Calculated properties

r2SCAN+U gives RbMg$_4$Mn$_6$O$_{15}$ in Im$\bar{3}$m a normalized volume derivative of the magnetic moment, (V/M)(dM/dV) of 0.32 and a hydrostatic bulk modulus of 127 GPa.

r²SCAN gives Ni$_6$In$_2$C in P4/mmm a normalized volume derivative of the magnetic moment, (V/M)(dM/dV) of 4.03 and a hydrostatic bulk modulus of 176 GPa.

r²SCAN predicts that ScHf$_4$Co$_5$ in P4/mmm has a normalized volume derivative of the magnetic moment, (V/M)(dM/dV) of 1.49 and a hydrostatic bulk modulus of 141 GPa.

r2SCAN+rVV10 gives VSeS in R$\bar{3}$m a normalized volume derivative of the magnetic moment, (V/M)(dM/dV) of 0.53 and a hydrostatic bulk modulus of 33.8 GPa.

r²SCAN gives MoMnNi$_6$ in P4/mmm a normalized volume derivative of the magnetic moment, (V/M)(dM/dV) of 0.59 and a hydrostatic bulk modulus of 214 GPa.

r2SCAN+U gives Mn$_2$Rh$_2$O$_7$ in Fd$\bar{3}$m a normalized volume derivative of the magnetic moment, (V/M)(dM/dV) of 0.71 and a hydrostatic bulk modulus of 166 GPa.

r²SCAN predicts that Sc$_7$Mg$_5$ in Cm has a normalized volume derivative of the magnetic moment, (V/M)(dM/dV) of 0.30 and a hydrostatic bulk modulus of 48.5 GPa.

r²SCAN predicts that NiCd in Fd$\bar{3}$m has a normalized volume derivative of the magnetic moment, (V/M)(dM/dV) of 2.28 and a hydrostatic bulk modulus of 106 GPa.

r²SCAN predicts that MnSc3Hf3N8 in R-3m has a normalized volume derivative of the magnetic moment, (V/M)(dM/dV) of 0.47 and a hydrostatic bulk modulus of 224 GPa.

r²SCAN predicts that MgTi5Mn4 in P4/mmm has a normalized volume derivative of the magnetic moment, (V/M)(dM/dV) of 5.30 and a hydrostatic bulk modulus of 89.3 GPa.

r²SCAN predicts that WMoCr in P3m1 has a normalized volume derivative of the magnetic moment, (V/M)(dM/dV) of 12.3 and a hydrostatic bulk modulus of 266 GPa.

r²SCAN gives CoGaSn in C2/m a normalized volume derivative of the magnetic moment, (V/M)(dM/dV) of 2.80 and a hydrostatic bulk modulus of 97.5 GPa.

r²SCAN gives Gd$_2$Ni$_3$Si$_5$ in Ibam a normalized volume derivative of the magnetic moment, (V/M)(dM/dV) of 0.01 and a hydrostatic bulk modulus of 140 GPa.

r²SCAN predicts that Y2ScZn in P4mm has a normalized volume derivative of the magnetic moment, (V/M)(dM/dV) of -0.28 and a hydrostatic bulk modulus of 51.3 GPa.

r²SCAN gives Hf$_2$IrIn in P4/mmm a normalized volume derivative of the magnetic moment, (V/M)(dM/dV) of 3.87 and a hydrostatic bulk modulus of 139 GPa.

r²SCAN gives L12 VPt$_3$ a normalized volume derivative of the magnetic moment, (V/M)(dM/dV) of 1.05 and a hydrostatic bulk modulus of 249 GPa.